Simulation summary

LuTi on amorphous Al2O3; r2SCAN (remark: a learned potential made the glass); vacuum work function of the separated metal slab 3.007 eV; work of separation W<sub>sep</sub> without relaxation 3.943 J m⁻²
BaTiO<sub>3</sub>–KTa<sub>0.75</sub>Sb<sub>0.25</sub>O<sub>3</sub> heterointerface (substrate: BaTiO<sub>3</sub>(001)); a dielectric-dependent hybrid+SOC (remark: this method failed a lab check: barrier for electrons); conduction band lineup (KTa<sub>0.75</sub>Sb<sub>0.25</sub>O<sub>3</sub> measured from BaTiO<sub>3</sub>) 0.385 eV
La2CCl2 (space group P-3m1); PET-OMat-S+D3(BJ) (machine-learned potential); single-crystal elastic constant C44 13.34 GPa; Voigt-Reuss-Hill Poisson ratio ν<sub>VRH</sub> 0.270
CsAgTeF6 (space group P1); r2SCAN; Cs 5p PDOS per atom integrated over occupied states 6.0; Cs 5p-band center vs. VBM (occupied states) -5.93 eV; Ag 4d PDOS per atom integrated over occupied states 9.9; Ag 4d-band center vs. VBM (occupied states) -1.09 eV; Te 5s PDOS per atom integrated over occupied states 1.6; Te 5s-band center vs. VBM (occupied states) -8.68 eV
Im-3m Mo(110) on Cmcm SrSn(010); r2SCAN+rVV10; work per unit area to separate the interface into two free surfaces 1.77 J m⁻²; shortest interfacial contact distance 2.88 Å; ΔΦ (Mo relative to SrSn) 2.62 eV
Sm2NBr2Cl (space group C2/m); r2SCAN+rVV10; absolute value of eQV_zz/h at the chlorine nucleus 7.08 MHz; highest NQR transition frequency for Cl 3.55 MHz
Hf3Al (space group Pm-3n); PET-MAD-S 1.6 (machine-learned potential); polycrystalline P-wave velocity 3.799 km/s; transverse sound velocity v<sub>t</sub> of the polycrystalline aggregate 2.041 km/s; Θ<sub>D</sub> (elastic) 247.6 K
GaMo<sub>4</sub>GeC<sub>2</sub> (space group No. 187); r2SCAN; plasma frequency 5.03 eV; r.m.s. Fermi speed 5.06 ×10⁵ m/s; ρ<sub>0λ</sub> product 10.2 ×10⁻¹⁶ Ω m²; minimum plasma frequency 3.44 eV; Drude plasma energy (maximum over directions) 5.67 eV; figure of merit ρλ along the optimal transport axis 8.01 ×10⁻¹⁶ Ω m²
CoPt2Cu (space group R-3m), (11-20) surface, 13.4 Å film; PBEsol; magnetization M 0.6 μ_B/atom
TlRb<sub>3</sub>Te<sub>4</sub> (space group No. 71); r2SCAN+rVV10 shifted to the HSE06 gap; computed absorption edge offset above E<sub>g</sub> 0.27 eV; ideal solar cell efficiency for a 0.5 μm thick absorber with direct absorption only 14.0 %
Au<sub>4</sub>Cu<sub>2</sub>La<sub>3</sub> (space group No. 12); r2SCAN; density of electronic states at ε<sub>F</sub> 0.66 per eV per atom
RuNaO<sub>4</sub> (space group No. 88); HSE06; average volume per atom 14 Å3/atom
ZrMnS<sub>4</sub> (space group No. 10); r2SCAN+rVV10; bulk modulus divided by modulus of rigidity 1.51; longitudinal sound velocity 4.32 km/s; transverse speed of sound 2.56 km/s; Debye-averaged speed of sound 2.84 km/s; Debye characteristic temperature 309 K; minimum lattice thermal conductivity κ<sub>min</sub> 0.70 W m-1 K-1
YCdSi (space group P-62m), on the lattice of YAgSi; PBEsol; intrinsic resistivity at 300 K 72 μΩ-cm
ordered Cd<sub>0.2</sub>Zn<sub>0.8</sub>Te (space group No. 119); r2SCAN with spin-orbit coupling; spin splitting at the top of the valence band with the r2SCAN meta-GGA 0.000 meV; linear spin-splitting coefficient at the valence band maximum (r2SCAN) 0.00 eV Å; relative weight of the Rashba component in the r2SCAN valence-band-edge spin texture 0.00 %; conduction-band-edge spin splitting calculated with r²SCAN 0.000 meV; coefficient of the k-linear term in the conduction-band-edge spin splitting calculated with r2SCAN 0.01 eV Å
GaScSiO<sub>5</sub> (space group No. 2); r2SCAN; average volume per atom 11 Å3/atom
Al<sub>16</sub>Ta<sub>24</sub>SiN<sub>8</sub> (space group No. 146), no spin; r2SCAN; density 11.43 g cm⁻³; cohesive energy per atom 6.55 eV per atom; D(E<sub>F</sub>) 0.336 per eV per atom
Al<sub>3</sub>Mo<sub>4</sub>Ge<sub>5</sub> (space group No. 153); r2SCAN (remark: the magnetic order is undecided); largest atomic magnetic moment 0.07 μ_B; saturation magnetization 0.02 T; Fermi-level spin polarization magnitude 9 %; energy advantage of parallel spin alignment over the best alternative arrangement 0.0 meV per magnetic atom
InGeTe<sub>3</sub> (space group No. 11); r2SCAN; cell parameter a 5.741 Å; b-axis length 4.304 Å; lattice parameter c 12.92 Å; density 5.938 g cm⁻³; ⟨d<sub>NN</sub>⟩ 2.789 Å; conventional unit cell angle β 92.41 degrees
NaKRbP (space group No. 216); PBE0; computed smallest valence-to-conduction band gap at the same k-point 2.201 eV
BaSrAg2Bi2 (space group P-3m1); r2SCAN+rVV10; absolute value of eQV_zz/h at the strontium nucleus 3.18 MHz; highest NQR transition frequency for Sr 0.530 MHz; EFG tensor eigenvalue V<sub>zz</sub> for Ag 14.1 ×10²¹ V/m²; (V<sub>xx</sub> − V<sub>yy</sub>)/V<sub>zz</sub> at the Ag site 0.00; EFG tensor eigenvalue V<sub>zz</sub> for Bi -32.6 ×10²¹ V/m²; (V<sub>xx</sub> − V<sub>yy</sub>)/V<sub>zz</sub> at the Bi site 0.00
Cu3AgZn2Si2Te8 (space group C2); ωB97X; computed smallest valence-to-conduction band gap at the same k-point 5.169 eV; median ħω of optical transitions 9.085 eV
CuAgSe4O10 (space group P-1); HSE06+D3(BJ); formation energy per atom -0.6 eV per atom
m-HfO<sub>2</sub>; HSE06; lattice thermal conductivity along the most conductive direction at 300 K from the Boltzmann transport equation with HSE06 13.19 W m-1 K-1
TmCsS<sub>2</sub> (space group No. 166); r2SCAN+rVV10; Tm–S nearest-neighbor distance 2.72 Å; Cs–S nearest-neighbor distance 3.44 Å
K2NaCdF6 (space group P21/c); r2SCAN; saturation magnetization 0.074 T; spin polarization ratio at the Fermi level -100 %
AlTiIr<sub>2</sub> (space group No. 123), (111) face, sites: 2; the study of adsorption in the RPA (on RPBE's orbitals and structures); RPA energy of CO bound to a single surface atom minus that at its lowest-energy other site -0.25 eV
Al<sub>4</sub>BaAs<sub>2</sub>O<sub>12</sub> (space group No. 87); r2SCAN; Ba-projected mean phonon frequency 98 cm⁻¹; Al-projected mean phonon frequency 436 cm⁻¹; As-projected mean phonon frequency 330 cm⁻¹; O-projected mean phonon frequency 527 cm⁻¹
Ag5Zn (space group Cm); r2SCAN; imaginary dielectric function ε<sub>2</sub> (interband only) at 0.5 eV 86; imaginary dielectric function ε<sub>2</sub> (interband only) at 0.75 eV 49; imaginary dielectric function ε<sub>2</sub> (interband only) at 1 eV 22; imaginary dielectric function ε<sub>2</sub> (interband only) at 1.25 eV 12; imaginary dielectric function ε<sub>2</sub> (interband only) at 1.5 eV 10; imaginary dielectric function ε<sub>2</sub> (interband only) at 2 eV 5.4
Y2Sc4S9 (space group P-3c1); r2SCAN shifted to the HSE06 gap; long-wavelength index of refraction 2.51; electronic contribution to the dielectric constant 6.30; refractive index at a wavelength of 589 nm 2.70; birefringence in the long-wavelength limit 0.005; birefringence at 589 nm 0.002; Abbe number V<sub>d</sub> 9.3
K<sub>3</sub>As (space group No. 194), conduction-band electrons; r2SCAN+SOC (remark: The undoped crystal's own electrons and holes change the coefficient by 10 μV/K or more up to 10¹⁸ per cm³ at 600 K and up to 10¹⁹ at 900 K, and the second set's often at heavier doping and lower temperature too. Those values hang on the gap, and on giving electrons and holes the same relaxation time. r2SCAN usually makes a gap too narrow. HSE06 gives these bands a gap of 0.71 eV); absolute Seebeck coefficient S(T = 900 K) at doping level N = 1e+18 cm⁻³ -232 μV/K; absolute Seebeck coefficient S(T = 900 K) at doping level N = 1e+19 cm⁻³ -204 μV/K; absolute Seebeck coefficient S(T = 900 K) at doping level N = 1e+20 cm⁻³ -90 μV/K
orthorhombic SnCa<sub>2</sub>, conduction-band electrons; r2SCAN+SOC (remark: The undoped crystal's own electrons and holes change the coefficient by 10 μV/K or more up to 10¹⁹ per cm³ at 600 K and up to 10²⁰ at 900 K, and the second set's often at heavier doping and lower temperature too. Those values hang on the gap, and on giving electrons and holes the same relaxation time. r2SCAN usually makes a gap too narrow. HSE06 gives these bands a gap of 0.37 eV); absolute Seebeck coefficient S(T = 900 K) at doping level N = 1e+18 cm⁻³ -84 μV/K; absolute Seebeck coefficient S(T = 900 K) at doping level N = 1e+19 cm⁻³ -179 μV/K; absolute Seebeck coefficient S(T = 900 K) at doping level N = 1e+20 cm⁻³ -251 μV/K; absolute Seebeck coefficient S(T = 900 K) at doping level N = 1e+21 cm⁻³ -110 μV/K